formula	space group	theory	result
UMn₂Ge₂	I4/mmm, no. 139	r²SCAN	⟨q_Bader⟩(U) 1.46 e; ⟨q_Bader⟩(Mn) 0.41 e; ⟨q_Bader⟩(Ge) -1.14 e
La₂RhAl	Amm2, no. 38	r²SCAN	⟨q_Bader⟩(La) 1.10 e; ⟨q_Bader⟩(Rh) -2.06 e; ⟨q_Bader⟩(Al) -0.14 e
AlTiTaO₆	P3̄1c, no. 163	r²SCAN	⟨q_Bader⟩(Al) 2.59 e; ⟨q_Bader⟩(Ti) 2.36 e; ⟨q_Bader⟩(Ta) 3.10 e; ⟨q_Bader⟩(O) -1.34 e
Y3Mg2Zr2	Cmmm	r²SCAN	⟨q_Bader⟩(Y) 0.93 e; ⟨q_Bader⟩(Mg) -0.53 e; ⟨q_Bader⟩(Zr) -0.87 e
RhCu₆Au	P4/mmm, no. 123	r²SCAN	⟨q_Bader⟩(Rh) -0.39 e; ⟨q_Bader⟩(Cu) 0.16 e; ⟨q_Bader⟩(Au) -0.57 e
MgZrTi₂N	P4/mmm, no. 123	r²SCAN	⟨q_Bader⟩(Mg) 1.43 e; ⟨q_Bader⟩(Zr) 0.18 e; ⟨q_Bader⟩(Ti) 0.34 e; ⟨q_Bader⟩(N) -2.29 e
RbCO	I4/mmm, no. 139	r²SCAN	⟨q_Bader⟩(Rb) 0.86 e; ⟨q_Bader⟩(C) 0.47 e; ⟨q_Bader⟩(O) -1.32 e
PdPtAu₁₄	Amm2, no. 38	r²SCAN	⟨q_Bader⟩(Pd) 0.09 e; ⟨q_Bader⟩(Pt) -0.14 e; ⟨q_Bader⟩(Au) 0.00 e
C₆H₆ClO₂PSn	P1̄, no. 2	r²SCAN+rVV10	⟨q_Bader⟩(Sn) 1.43 e; ⟨q_Bader⟩(H) -0.04 e; ⟨q_Bader⟩(C) -0.15 e; ⟨q_Bader⟩(P) 3.46 e; ⟨q_Bader⟩(O) -1.51 e; ⟨q_Bader⟩(Cl) -0.70 e
Cu₂CoSeO₆	C2/c, no. 15	r²SCAN+U	⟨q_Bader⟩(Cu) 1.23 e; ⟨q_Bader⟩(Co) 1.42 e; ⟨q_Bader⟩(Se) 2.78 e; ⟨q_Bader⟩(O) -1.11 e
copper(I) sulfide (Cu₂S)	Imm2, no. 44	r²SCAN	⟨q_Bader⟩(Cu) 0.44 e; ⟨q_Bader⟩(S) -0.88 e